{"compound": "Ti₂In₂O₇", "space_group": "C2/m", "system": "Al replacing Ti", "method": "r2SCAN with HSE06 band edges", "no. of unpaired e⁻ (charge +2)": 1, "no. of unpaired e⁻ (charge +1)": 0.00, "no. of unpaired e⁻ (charge 0)": 1, "no. of unpaired e⁻ (charge -1)": 0.00}
{"compound": "HfP₂S₆", "space_group": "Fdd2", "system": "F replacing S, on the 16b lattice site at 0.01, 0.27, 0.33", "method": "r2SCAN+rVV10 with HSE06 band edges", "no. of unpaired e⁻ (charge +1)": 0.00, "no. of unpaired e⁻ (charge 0)": 1, "no. of unpaired e⁻ (charge -1)": 0.00}
{"compound": "stannite copper cadmium tin sulfide", "system": "Sn vacancy", "method": "r2SCAN with HSE06 band edges", "no. of unpaired e⁻ (charge +2)": 0.00, "no. of unpaired e⁻ (charge +1)": 1, "no. of unpaired e⁻ (charge 0)": 0.00, "no. of unpaired e⁻ (charge -1)": 1, "no. of unpaired e⁻ (charge -2)": 2}
{"compound": "α-vanadium(V) oxide", "system": "interstitial Li atom", "method": "r2SCAN+rVV10 with HSE06 band edges", "remark": "further charges may be stable", "no. of unpaired e⁻ (charge +1)": 0.00, "no. of unpaired e⁻ (charge 0)": 1}
{"compound": "PdGeO₄", "space_group": "C2/m", "system": "Ge vacancy", "method": "r2SCAN+rVV10 with HSE06 band edges", "no. of unpaired e⁻ (charge +2)": 0.00, "no. of unpaired e⁻ (charge +1)": 1, "no. of unpaired e⁻ (charge -3)": 1}
{"compound": "C₉H₅CrNO₄", "space_group": "P2₁/c", "system": "F replacing O, 4e site (0.45, 0.62, 0.05)", "method": "r2SCAN+rVV10 with HSE06 band edges", "remark": "further charges may be stable", "no. of unpaired e⁻ (charge 0)": 1, "no. of unpaired e⁻ (charge -1)": 0.00}
{"compound": "IrSbTe", "space_group": "P2₁3", "system": "Ir vacancy", "method": "r2SCAN with HSE06 band edges", "no. of unpaired e⁻ (charge 0)": 1, "no. of unpaired e⁻ (charge -1)": 0.00, "no. of unpaired e⁻ (charge -2)": 1}
{"compound": "gamma-Sr₂GeSe₄", "system": "Ni replacing Ge", "method": "r2SCAN+rVV10 with HSE06 band edges", "no. of unpaired e⁻ (charge +2)": 0.00, "no. of unpaired e⁻ (charge +1)": 1, "no. of unpaired e⁻ (charge 0)": 2, "no. of unpaired e⁻ (charge -1)": 3, "no. of unpaired e⁻ (charge -2)": 2}
{"compound": "Sn₇TiO₁₆", "space_group": "Immm", "system": "Al replacing Ti", "method": "r2SCAN with HSE06 band edges", "remark": "further charges may be stable", "no. of unpaired e⁻ (charge 0)": 1, "no. of unpaired e⁻ (charge -1)": 0.00}
{"compound": "octalithium plumbate", "space_group": "R-3", "system": "antisite Li on the Pb sublattice", "method": "r2SCAN with HSE06 band edges", "no. of unpaired e⁻ (charge -2)": 1, "no. of unpaired e⁻ (charge -3)": 0.00}